Simulation summary

| formula | space group | theory | remark | result |
|---|---|---|---|---|
| MgHg2ZnS4 | R3m | GGA-PBEsol | - | conventional cell volume (hexagonal axes, 24 atoms) 554.2 Å³; volume per atom 23.09 Å³ |
| FORh | F-43m, no. 216 | r²SCAN | - | volume of the unit cell (Z = 16) 684.5 Å³ |
| B2La2Mn5 | R-3m, no. 166 | GGA-PBE | - | unit cell volume (hexagonal axes) 784.1 Å³; number of formula units Z 6 |
| In2BSb3 | Imm2 | PBE+D3(BJ) | - | unit cell volume (Z = 2) 342.3 Å³; volume per atom 28.53 Å³ |
| CdTe | - | rSCAN | - | conventional cell volume (8 atoms) 279.9 Å³ |
| Mo3Ni | Pm-3m | SCAN | - | unit cell volume (Z = 1) 56.73 Å³ |
| CHfSiSn | P3m1, no. 156 | rVV10 | - | conventional cell volume (Z = 3) 220.3 Å³ |
| Ni4Ti3 | I4/mmm, no. 139 | EAM (force field) | doubtful: it relaxed to a cell whose proportions differ from the given one's by over 8% | volume of the conventional unit cell 192.7 Å³; number of atoms in the cell 14 |
| HfZr3NbN5 | Imm2 | MACE-MPA-0 (machine-learned potential) | - | unit cell volume 237.7 Å³; number of formula units Z 2; volume per atom 11.89 Å³ |
| FeN4Nb2Sr | Cmcm, no. 63 | r²SCAN | - | volume of the conventional unit cell 379.8 Å³; number of formula units Z 4 |
| W4Ni3 | P6/mmm | MACE-MPA-0 (machine-learned potential) | - | conventional cell volume (Z = 1) 94.31 Å³ |
| Mg3Te7Zn4 | R3m, no. 160 | r²SCAN | - | volume of the conventional unit cell (hexagonal axes) 1290 Å³; number of atoms in the cell 42 |
| CNi2PW3 | Fd-3m, no. 227 | r²SCAN | - | conventional cell volume (Z = 16) 1322 Å³ |
| GeMgMn2O6 | R3, no. 146 | PET-OMat-S (machine-learned potential) | - | conventional cell volume (hexagonal axes, Z = 3) 313.9 Å³ |
| ScAl3Ir2CoNi | Cm | r²SCAN | - | unit-cell volume 215.2 Å³; number of atoms in the cell 16; volume per atom 13.45 Å³ |
| Hg2SSe | P3m1, no. 156 | GGA-PBE | - | cell volume 116.4 Å³; number of formula units Z 1; volume per atom 29.11 Å³ |
| Ag2Al | I4/mmm, no. 139 | optB88-vdW | - | unit cell volume 100.9 Å³; number of formula units Z 2; volume per atom 16.82 Å³ |
| rock salt CTa | - | OFR2 | - | unit-cell volume (8 atoms) 88.56 Å³ |
| Zn2ZrMo4N8 | P2/c | r²SCAN | - | unit cell volume 314.4 Å³; number of atoms in the cell 30 |
| K2CaZrS4 | P2/m | optB86b-vdW | - | cell volume 194.7 Å³; number of formula units Z 1 |
| B2NiTa | I41/amd, no. 141 | r²SCAN | - | volume of the conventional unit cell 301.4 Å³; number of formula units Z 8 |
| CaPt5 | P6/mmm, no. 191 | r2SCAN-L | - | unit cell volume (Z = 1) 111.2 Å³ |
| As2Cu3K3 | R-3m, no. 166 | DFT-LDA | - | cell volume (hexagonal axes, Z = 3) 536.6 Å³ |
| Cs2Cr7S8 | C2/m | r²SCAN | - | unit cell volume (34 atoms) 870.7 Å³ |
| CdNiOS | P4/nmm, no. 129 | r²SCAN | - | unit cell volume (8 atoms) 122.8 Å³ |
| Br6CdOs | R-3, no. 148 | GGA-PBEsol | - | unit cell volume (hexagonal axes, Z = 3) 621.3 Å³; volume per atom 25.89 Å³ |
| OSr2Te | P4/nmm, no. 129 | HSEsol | - | cell volume (Z = 2) 241.3 Å³ |
| N3OZr12 | P312, no. 149 | r²SCAN | - | unit-cell volume (16 atoms) 292.7 Å³; volume per atom 18.29 Å³ |
| AlN2PZr4 | P-6m2, no. 187 | r²SCAN | - | volume of the unit cell 126.8 Å³; number of formula units Z 1; volume per atom 15.85 Å³ |
| CdCl6Sn2 | C2/m, no. 12 | r2SCAN+rVV10 | - | unit-cell volume (Z = 2) 452.7 Å³; volume per atom 25.15 Å³ |
| AlGaSb2O8 | P2 | r²SCAN | - | unit-cell volume 123.4 Å³; number of formula units Z 1 |
| WCo2Al | P4/mmm | EAM (force field) | - | volume of the conventional unit cell 55.02 Å³; number of atoms in the cell 4 |